Hf₄AlN₃ (No. 221); DFT (r2SCAN); bulk modulus 194 GPa
tin(II) monofluorophosphate (No. 14); r2SCAN+rVV10; bulk modulus 26 GPa
tetragonal sodium niobate (No. 127); DFT (r2SCAN); bulk modulus 147 GPa [measured: NaNbO3 (Pbcm): bulk modulus 157.5 GPa (298 K)]
N2S3O (Cc); r2SCAN+rVV10; bulk modulus 12 GPa
Bi₂Ga₂In₃ (No. 12); r2SCAN+rVV10; bulk modulus 38 GPa
olivine ScLiGeO₄; DFT (r2SCAN); bulk modulus 104 GPa
Bi₂GeS₄ (No. 166); r2SCAN+rVV10; bulk modulus 40 GPa
ThCr2Si2-type SrCo2Si2 (I4/mmm); DFT (r2SCAN); bulk modulus 82 GPa
AlNaSi₂As₄ (No. 82); DFT (r2SCAN); bulk modulus 63 GPa
Fe₁₇ZnMg₆O₃₁N (No. 1); DFT (r2SCAN); bulk modulus 178 GPa
C₁₀H₁₃AgO₂S₂ (No. 2); r2SCAN+rVV10; bulk modulus 11 GPa
Co₅ZrP₂ (No. 71); DFT (r2SCAN); bulk modulus 218 GPa